Calculated properties

crystal; space group; system; theory; remark; result
CdZnSe2; Pmn2_1; V_Se, 2a site at (0, 0.1, 0.61); r2SCAN+rVV10 with HSE06 band edges; -; "E_ZPL (hole capture, initial charge +1) 0.98 eV; lattice relaxation energy for hole capture by the +1 charge state 1.14 eV; mean phonon energy of the q → q + 1 hole-capture transition with q = +1 8 meV; lower limit of the Huang-Rhys parameter for hole capture at q = +1 144.0; classical hole capture barrier (q = +1) 0.01 eV"
Ba3(BO3)P; P6_3/mmc; V_P; r2SCAN with HSE06 band edges; further charges may be stable; "ZPL position for electron capture by a center of charge +2 1.38 eV; lattice relaxation energy for electron capture by the +2 charge state 0.46 eV; average vibrational quantum for electron capture by a centre of charge +2 32 meV; Huang–Rhys factor (lower bound) for electron capture in the +2 charge state 14.3; classical barrier for nonradiative electron capture in the +2 charge state 0.46 eV; free-to-bound emission peak (radiative electron capture, initial q = +2) 0.92 eV"
wurtzite boron phosphide; -; H_i; r2SCAN with HSE06 band edges; further charges may be stable; "ZPL position for electron capture by a center of charge +1 0.95 eV; classical barrier for nonradiative electron capture in the +1 charge state 0.00 eV"
Ba2SrAs4; Fdd2; Sn_As, 16b site (0.08, 0, 0.01); r2SCAN+rVV10 with HSE06 band edges; -; "E_ZPL (hole capture, initial charge -1) 0.72 eV; lattice relaxation energy for hole capture by the -1 charge state 0.18 eV; mean phonon energy of the q → q + 1 hole-capture transition with q = -1 18 meV; lower limit of the Huang-Rhys parameter for hole capture at q = -1 10.1; classical hole capture barrier (q = -1) 0.42 eV; PL peak position for radiative hole capture by the -1 charge state 0.55 eV"
BaAuSF; Cmme; F_S; r2SCAN with HSE06 band edges; -; "E_ZPL (hole capture, initial charge -3) 1.79 eV; lattice relaxation energy for hole capture by the -3 charge state 0.79 eV; PL peak position for radiative hole capture by the -3 charge state 1.00 eV; emission bandwidth at 300 K for hole capture by a center of charge -3 0.48 eV"
BaTi2F10; C2/c; Nb_Ti; r2SCAN with HSE06 band edges; further charges may be stable; "E_ZPL (hole capture, initial charge 0) 5.16 eV; lattice relaxation energy for hole capture by the 0 charge state 0.86 eV; mean phonon energy of the q → q + 1 hole-capture transition with q = 0 69 meV; lower limit of the Huang-Rhys parameter for hole capture at q = 0 12.4; PL peak position for radiative hole capture by the 0 charge state 4.30 eV"
beta-thorium tetrachloride; -; Li_i; r2SCAN+rVV10 with HSE06 band edges; further charges may be stable; "E_ZPL (hole capture, initial charge 0) 4.37 eV; lattice relaxation energy for hole capture by the 0 charge state 0.74 eV; mean phonon energy of the q → q + 1 hole-capture transition with q = 0 32 meV; lower limit of the Huang-Rhys parameter for hole capture at q = 0 23.0; classical hole capture barrier (q = 0) 4.43 eV; PL peak position for radiative hole capture by the 0 charge state 3.63 eV"